{"formula": "MgCoGa", "sg": "I4mm, #107", "xc": "r2SCAN", "lowest optical phonon at the zone centre (negative if imaginary) [cm⁻¹]": 179.6}
{"formula": "Cu2Se", "sg": "P43212, #96", "xc": "r²SCAN+rVV10", "shear modulus [GPa]": 31, "Young's modulus [GPa]": 83}
{"formula": "LaNiC", "sg": "P42/mmc, #131", "xc": "r2SCAN", "quadrupole coupling size (Ni) [MHz]": 19.2, "highest NQR line (Ni) [MHz]": 9.84, "field gradient Vzz (C) [×10²¹ V/m²]": -2.46, "field gradient's asymmetry (C)": 0.07}
{"formula": "AgSnBi", "sg": "F-43m, #216", "xc": "MGGAC", "density of states within about 0.4 eV of the Fermi level [states/eV per atom]": 0.353}
{"formula": "AlInS3", "sg": "R3m, #160", "xc": "TASK", "hole mass (harmonic mean over directions) [m_e]": 0.761}
{"formula": "Ca2Zn6Sn", "sg": "P-3m1, #164", "xc": "r2SCAN", "elastic constant (C11) [GPa]": 82.5, "elastic constant (C12) [GPa]": 41.5, "elastic constant (C13) [GPa]": 49.5, "elastic constant (C33) [GPa]": 88.5, "elastic constant (C44) [GPa]": 30.8, "elastic constant (C14) [GPa]": 18.0}
{"formula": "Pb4C3Ge", "sg": "I-42m, #121", "xc": "PBEsol", "lowest optical phonon at the zone centre (negative if imaginary) [cm⁻¹]": 54.72}
{"formula": "FeRh3Ir6", "sg": "P21/m, #11", "xc": "r2SCAN", "magnetic moment [μB per atom]": 0.0}